Computed values

r2SCAN+U gives trigonal CoLaTeO6 in P312 a n(Te 5s) per atom summed over filled states of 0.7, an occupied Te 5s band centre relative to the VBM of -9.30 eV, a n(Te 5p) per atom summed over filled states of 1.2, an occupied Te 5p band centre relative to the VBM of -5.52 eV, a n(O 2p) per atom summed over filled states of 4.9 and an occupied O 2p band centre relative to the VBM of -2.71 eV.
r²SCAN predicts that tetragonal InPdTi4 in P4/mmm has a n(Ti 3d) per atom summed over filled states of 2.9, a band center ε_3d − E_F of occupied Ti states of -1.48 eV, a n(Pd 4d) per atom summed over filled states of 9.2, a band center ε_4d − E_F of occupied Pd states of -4.07 eV, a n(In 5s) per atom summed over filled states of 1.1 and a band center ε_5s − E_F of occupied In states of -6.33 eV.
r2SCAN+rVV10 gives C11H8Br3O7Re in P-1 a n(O 2p) per atom summed over filled states of 4.6, an occupied O 2p band centre relative to the VBM of -5.30 eV, a n(Br 4p) per atom summed over filled states of 5.0 and an occupied Br 4p band centre relative to the VBM of -2.85 eV.
r²SCAN predicts that tetragonal CuNiTi2 in P4/mmm has a n(Ti 3d) per atom summed over filled states of 3.0, a band center ε_3d − E_F of occupied Ti states of -1.94 eV, a n(Ni 3d) per atom summed over filled states of 8.8, a band center ε_3d − E_F of occupied Ni states of -2.48 eV, a n(Cu 3d) per atom summed over filled states of 9.6 and a band center ε_3d − E_F of occupied Cu states of -3.50 eV.
r2SCAN+U predicts that orthorhombic Mo2La2O7 in Pnnm has a n(O 2p) per atom summed over filled states of 4.8 and an occupied O 2p band centre relative to the VBM of -3.62 eV.
r2SCAN+U gives clinopyroxene LiGe2VO6 a n(O 2p) per atom summed over filled states of 5.1 and an occupied O 2p band centre relative to the VBM of -4.22 eV.
r²SCAN gives Zn2In2Ga3 in C2/m a n(Zn 3d) per atom summed over filled states of 9.9, a band center ε_3d − E_F of occupied Zn states of -7.85 eV, a n(In 5s) per atom summed over filled states of 1.4, a band center ε_5s − E_F of occupied In states of -4.68 eV, a n(In 5p) per atom summed over filled states of 2.0 and a band center ε_5p − E_F of occupied In states of -3.78 eV.
r²SCAN predicts that monoclinic Ir2MgSr2 in C2/c has a n(Ir 5d) per atom summed over filled states of 8.6 and a band center ε_5d − E_F of occupied Ir states of -1.97 eV.
r²SCAN gives tetragonal Au4AgSr2Ge3 in P-4m2 a n(Ge 4p) per atom summed over filled states of 3.3 and a band center ε_4p − E_F of occupied Ge states of -3.11 eV.
r²SCAN gives monoclinic KZrF5·H2O in P2_1/c a n(H 1s) per atom summed over filled states of 0.3, an occupied H 1s band centre relative to the VBM of -5.74 eV, a n(F 2p) per atom summed over filled states of 5.6 and an occupied F 2p band centre relative to the VBM of -1.61 eV.
r²SCAN predicts that MgCdS2 in I-42d has a n(Cd 4d) per atom summed over filled states of 10, an occupied Cd 4d band centre relative to the VBM of -7.14 eV, a n(S 3p) per atom summed over filled states of 5.4 and an occupied S 3p band centre relative to the VBM of -1.60 eV.
r²SCAN predicts that orthorhombic InAuZrMg in Pmmm has a n(Zr 4d) per atom summed over filled states of 3.3, a band center ε_4d − E_F of occupied Zr states of -1.81 eV, a n(Au 5d) per atom summed over filled states of 9.6, a band center ε_5d − E_F of occupied Au states of -4.84 eV, a n(In 5s) per atom summed over filled states of 1.3 and a band center ε_5s − E_F of occupied In states of -5.87 eV.
r²SCAN predicts that SrLa4Al4TiO15 in Cmmm has a n(Ti 3d) per atom summed over filled states of 2.0, an occupied Ti 3d band centre relative to the VBM of -3.64 eV, a n(O 2p) per atom summed over filled states of 5.0 and an occupied O 2p band centre relative to the VBM of -2.26 eV.
r²SCAN predicts that tetragonal IrNaK2F6 in I4/m has a n(K 3p) per atom summed over filled states of 6.0, an occupied K 3p band centre relative to the VBM of -12.95 eV, a n(Ir 5d) per atom summed over filled states of 7.0, an occupied Ir 5d band centre relative to the VBM of -1.84 eV, a n(F 2p) per atom summed over filled states of 5.7 and an occupied F 2p band centre relative to the VBM of -4.91 eV.
r2SCAN+U predicts that monoclinic PuLiCsCl5 in C2/c has a n(Cs 5p) per atom summed over filled states of 6.0, an occupied Cs 5p band centre relative to the VBM of -7.35 eV, a n(Pu 6d) per atom summed over filled states of 1.8, a n(Pu 5f) per atom summed over filled states of 5.2, an occupied Pu 5f band centre relative to the VBM of -0.65 eV and a n(Cl 3p) per atom summed over filled states of 5.5.
r²SCAN predicts that triclinic CaBi6O20P4 in P-1 has a n(Bi 6s) per atom summed over filled states of 1.8, an occupied Bi 6s band centre relative to the VBM of -7.79 eV, a n(Bi 6p) per atom summed over filled states of 1.3, an occupied Bi 6p band centre relative to the VBM of -3.64 eV, a n(P 3p) per atom summed over filled states of 1.0 and an occupied P 3p band centre relative to the VBM of -5.02 eV.
r2SCAN+rVV10 gives orthorhombic InCaRbTe3 in Cmcm a n(Rb 4p) per atom summed over filled states of 6.0, an occupied Rb 4p band centre relative to the VBM of -11.11 eV, a n(In 5s) per atom summed over filled states of 1.1, an occupied In 5s band centre relative to the VBM of -5.95 eV, a n(In 5p) per atom summed over filled states of 1.9 and a n(Te 5s) per atom summed over filled states of 1.8.
r²SCAN predicts that rhombohedral Ga8InAg6 in R-3 has a n(Ag 4d) per atom summed over filled states of 9.8, a band center ε_4d − E_F of occupied Ag states of -5.26 eV, a n(In 5s) per atom summed over filled states of 1.4, a band center ε_5s − E_F of occupied In states of -5.02 eV, a n(In 5p) per atom summed over filled states of 1.8 and a band center ε_5p − E_F of occupied In states of -3.45 eV.
r²SCAN predicts that hexagonal AlZnBa in P-6m2 has a n(Ba 5p) per atom summed over filled states of 6.0, a band center ε_5p − E_F of occupied Ba states of -13.72 eV, a n(Zn 3d) per atom summed over filled states of 10, a band center ε_3d − E_F of occupied Zn states of -7.18 eV, a n(Al 3p) per atom summed over filled states of 3.2 and a band center ε_3p − E_F of occupied Al states of -1.34 eV.
r²SCAN gives TaNb14Ir in Cmmm a n(Ta 5d) per atom summed over filled states of 4.0, a band center ε_5d − E_F of occupied Ta states of -1.74 eV, a n(Nb 4d) per atom summed over filled states of 4.2, a band center ε_4d − E_F of occupied Nb states of -1.74 eV, a n(Ir 5d) per atom summed over filled states of 7.8 and a band center ε_5d − E_F of occupied Ir states of -3.44 eV.
r²SCAN gives orthorhombic NiCuAsS2 in Cmc2_1 a n(As 4p) per atom summed over filled states of 3.2, a band center ε_4p − E_F of occupied As states of -4.29 eV, a n(S 3p) per atom summed over filled states of 4.7 and a band center ε_3p − E_F of occupied S states of -4.14 eV.
r²SCAN gives cubic SnGaRhRu in F-43m a n(Ru 4d) per atom summed over filled states of 7.6, a band center ε_4d − E_F of occupied Ru states of -2.66 eV, a n(Rh 4d) per atom summed over filled states of 8.5, a band center ε_4d − E_F of occupied Rh states of -3.28 eV, a n(Ga 4s) per atom summed over filled states of 1.1 and a band center ε_4s − E_F of occupied Ga states of -7.90 eV.
r²SCAN predicts that MnTa6C3S6 in C2/m has a n(Mn 3d) per atom summed over filled states of 5.3, a band center ε_3d − E_F of occupied Mn states of -3.79 eV, a n(Ta 5d) per atom summed over filled states of 3.8, a n(C 2p) per atom summed over filled states of 3.4, a band center ε_2p − E_F of occupied C states of -5.20 eV and a n(S 3p) per atom summed over filled states of 4.6.
r2SCAN+rVV10 gives triclinic C18H32CuN2O8P2 in P-1 a n(N 2p) per atom summed over filled states of 3.4, an occupied N 2p band centre relative to the VBM of -5.08 eV, a n(H 1s) per atom summed over filled states of 0.6, an occupied H 1s band centre relative to the VBM of -5.31 eV, a n(Cu 3d) per atom summed over filled states of 9.2 and an occupied Cu 3d band centre relative to the VBM of -1.87 eV.